olivine-type MgAl2S4 by r2SCAN meta-GGA → me* 0.70 mₑ
AlGa4NP4 (P1), -1.6% biaxial strain in the (001) plane by AK13 → me* 0.40 mₑ
RbZnP (P63/mmc) by optB88-vdW → me* 0.10 mₑ
RbTl2USe4 (No. 10) by r2SCAN+rVV10 → me* 7.50 mₑ
KTlPb2Cl6 (No. 146) by r2SCAN+rVV10 → me* 1.90 mₑ
RhF4 (P21/c) by r2SCAN+rVV10 → me* 9.00 mₑ
NiGaRhO4 (P4122) by r2SCAN+U → me* 0.77 mₑ
C2H6TeI2 (No. 15) by r2SCAN+rVV10 → me* 0.32 mₑ
CaV2O6 (No. 31) by r2SCAN meta-GGA → me* 2.00 mₑ
CaZr(BO3)2 (No. 148) by r2SCAN meta-GGA → me* 2.20 mₑ
Sr3CuTa2O9 (No. 12) by r2SCAN meta-GGA → me* 4.70 mₑ
cubic Rb2KGaF6 by r2SCAN meta-GGA → me* 0.52 mₑ